We ran r²SCAN on BeSnN2 (space group Pna21) and found that its unit cell volume is 175.0 Å³ and its number of atoms in the cell is 16.

When orthorhombic Ni5AgSn2 (space group Amm2) is calculated with PET-OMat-S (machine-learned potential), the unit cell volume is 221.9 Å³, the number of formula units Z is 2 and the volume per atom is 13.87 Å³.

When 1T-titanium disulphide (space group P-3m1) is calculated with vdW-DF3-opt2, the unit cell volume is 55.71 Å³ and the number of formula units Z is 1.

We ran PET-OMat-S (machine-learned potential) on tetragonal ZrAl2Si (space group I4/mmm) and found that its unit cell volume is 134.4 Å³, its number of atoms in the cell is 8 and its volume per atom is 16.80 Å³.

When orthorhombic MgSnZn3O5 (space group Imm2) is calculated with GGA-PBEsol, the unit cell volume is 261.2 Å³ and the number of formula units Z is 2.

We ran N12 on tetragonal K2InH5 (space group P4/mmm) and found that its unit cell volume is 140.9 Å³, its number of formula units Z is 1 and its volume per atom is 17.61 Å³.

When tetragonal CsKH2I4 (space group I422) is calculated with HSE, the unit cell volume is 650.4 Å³ and the number of atoms in the cell is 16.

When tetragonal MgZrGa2 (space group P4/mmm) is calculated with r²SCAN, the unit cell volume (Z = 1) is 71.32 Å³.

When rhombohedral La3SeO3 (space group R-3) is calculated with r²SCAN, the unit cell volume (hexagonal axes) is 919.1 Å³ and the number of atoms in the cell is 42.

We ran r²SCAN on orthorhombic ZrFeAl4 (space group Pmma) and found that its unit cell volume is 190.1 Å³, its number of formula units Z is 2 and its volume per atom is 15.84 Å³.

When w-indium mononitride is calculated with LDA, the unit cell volume (Z = 2) is 59.79 Å³.

We ran GGA-PBEsol on orthorhombic Pd5SnAs2 (space group Immm) and found that its unit cell volume is 265.2 Å³, its number of atoms in the cell is 16 and its volume per atom is 16.57 Å³.

We ran SCAN on tetragonal Cs2SI2Br4 (space group I4/mmm) and found that its unit cell volume (18 atoms) is 660.5 Å³.

We ran GGA-PBE on hexagonal SiSb2O7 (space group P63/m) and found that its unit cell volume is 303.3 Å³, its number of atoms in the cell is 20 and its volume per atom is 15.17 Å³.

We ran HSE on orthorhombic Ni3AgCu4 (space group Pmm2) (remark: doubtful) and found that its unit cell volume is 102.3 Å³ and its number of atoms in the cell is 8.

We ran GGA-PBEsol on orthorhombic ordered Sc0.4Ga0.6N (space group Imm2) and found that its unit cell volume (20 atoms) is 249.1 Å³.

When orthorhombic Ag2ZnGa3 (space group Pmm2) is calculated with r²SCAN, the unit cell volume is 104.4 Å³, the number of formula units Z is 1 and the volume per atom is 17.40 Å³.

We ran GGA-PBEsol on tetragonal HfTi5Ni4Zn2 (space group I4/mmm) and found that its unit cell volume is 338.1 Å³ and its number of formula units Z is 2.

We ran r²SCAN on monoclinic Sc4Mg11Si (space group P21/m) and found that its unit cell volume (32 atoms) is 733.1 Å³ and its volume per atom is 22.91 Å³.

When trigonal Zr3Mn8Al (space group P3m1) is calculated with SevenNet-0 (machine-learned potential), the unit cell volume (Z = 1) is 166.8 Å³ and the volume per atom is 13.90 Å³.

We ran SevenNet-0 (machine-learned potential) on orthorhombic FeNiB2 (space group Amm2) and found that its unit cell volume is 63.81 Å³ and its number of formula units Z is 2.

We ran r²SCAN on tetragonal KBaZrSbO6 (space group P4/mmm) and found that its unit cell volume (20 atoms) is 275.6 Å³ and its volume per atom is 13.78 Å³.

We ran r²SCAN on trigonal K3ScV2O8 (space group P-3m1) and found that its unit cell volume is 212.8 Å³ and its number of atoms in the cell is 14.

We ran PBE0 on Zr7Nb(P2O7)8 (space group P-1) and found that its unit cell volume (80 atoms) is 1202 Å³.